Compound	Space group	Case	Theory	Result
Ag2MgSiSe4	I-42m, No. 121	-	r2SCAN+rVV10	phonon cutoff frequency 437 cm⁻¹; frequency of the highest longitudinal optical (LO) mode at the Γ point 437 cm⁻¹; average phonon frequency 166 cm⁻¹; first-moment Debye temperature 318 K; maximum phonon gap 102 cm⁻¹; zero-point energy 30.9 meV atom⁻¹
NbPdPtAl	P4mm, No. 99	-	r²SCAN	average Bader volume per Nb atom 14.5 Å³; average Bader volume per Pd atom 19.6 Å³; average Bader volume per Pt atom 21.3 Å³; average Bader volume per Al atom 5.1 Å³
Hf2VS4Te2	P3m1	-	r2SCAN+D3(BJ)	theoretical density 6.216 g/cc; mean nearest-neighbour distance 2.555 Å; cell length a 3.639 Å; length of lattice vector c 18.44 Å; mean distance between the vanadium site and the 3 closest atoms 2.365 Å
Ba2GaSn3	Cm	(20-1) surface, ending in Sn over Ba and, on the other side, ending in Ga over Ba	r²SCAN	average surface energy 0.49 J m⁻²; mean direction-averaged surface stress (tensile positive) 0.7 N/m
cubic Cu(100)/rhombohedral CaSnF6(11-20) interface	-	-	r2SCAN+rVV10	shortest interatomic distance across the interface 2.08 Å; interfacial dipole 0.809 eV
C10H12IN3	P-1, No. 2	-	r2SCAN+rVV10	main component V_zz of the EFG tensor at I -1.91 ×10²¹ V/m²; asymmetry parameter η of the I EFG tensor 0.78; size of the I NMR quadrupolar coupling C_Q 31.8 MHz; highest I NQR frequency 8.70 MHz
Sr3Ir2Sn4	C2/m, No. 12	-	r²SCAN	interband part of Im ε(ω) at a photon energy of 3 eV 11; interband part of Im ε(ω) at a photon energy of 5 eV 6.7
AgPdAuO4	Imma	-	r2SCAN shifted to the HSE06 gap	static index of refraction (electronic only) 3.19; electronic contribution to the dielectric constant 10.1; refractive index n (λ = 589 nm) 3.40; long-wavelength Δn 0.399; birefringence (λ = 589 nm) 0.689; E_onset (direct absorption, α = 1/μm) 1.36 eV
MgPt3O6	Cmmm, No. 65	-	HSE06 with spin–orbit coupling	undoped electrical conductivity over relaxation time at 600 K 0.00024 ×10¹⁸ per Ω m s; undoped electrical conductivity over relaxation time at 900 K 0.020 ×10¹⁸ per Ω m s
SrLaY2Se4	P2/m, No. 10	-	r2SCAN+rVV10	main component V_zz of the EFG tensor at Sr -0.81 ×10²¹ V/m²; asymmetry parameter η of the Sr EFG tensor 0.78; size of the Sr NMR quadrupolar coupling C_Q 5.95 MHz; highest Sr NQR frequency 0.941 MHz; main component V_zz of the EFG tensor at La -1.54 ×10²¹ V/m²; asymmetry parameter η of the La EFG tensor 0.45
Ni4GeP	Pnma, No. 62	-	r²SCAN	reflectance at a wavelength of 450 nm 51 %; reflectance at a wavelength of 550 nm 55 %; reflectance at a wavelength of 633 nm 56 %; reflectance at a wavelength of 650 nm 57 %
VAu2	Immm, No. 71	temp. 600 K	r²SCAN	force from third-order IFCs as % of that from second-order IFCs at classical thermal displacements 28; 100 × τ_4ph⁻¹/τ_total⁻¹ for heat-carrying modes 23; percentage of lattice thermal conductivity from wave-like tunnelling 2
rhombohedral BiAlO3	R3c, No. 161	missing Bi atom	r2SCAN with HSE06 band edges	no-phonon line energy for electron trapping by the defect in charge state -2 3.42 eV; Franck–Condon shift for electron capture at charge -2 1.14 eV; mean phonon energy ħω for electron capture at q = -2 56 meV; Huang–Rhys factor S (lower bound, electron capture, q = -2) 20.3; classical activation energy for non-radiative electron capture by a centre of charge -2 1.14 eV; photoluminescence peak energy for radiative recombination of a conduction-band electron with the defect in charge state -2 2.28 eV
BaNbF6	R-3m, No. 166	-	HSE	theoretical band gap 2.3 eV
Hf6NO	P-3	-1% biaxial strain in the (0001) plane	GGA-PBEsol	average DOS within approximately ±0.4 eV of the Fermi level 0.539 states/eV per atom; E(ε) − E(0) 3.057 meV atom⁻¹; mean in-plane stress σ_∥ (positive = tensile) -2.980 GPa
BiMgS2Cl	C2/m, No. 12	-	r²SCAN	energy spacing of the two uppermost valence bands 0.12 eV